Simulation summary

## GaVMn<sub>2</sub> (P4/mmm, #123)
r²SCAN with spin–orbit coupling results
V orbital magnetic moment (spin quantization axis along c): -0.022 Bohr magnetons
local orbital moment on V for spin quantisation along the a axis: -0.022 Bohr magnetons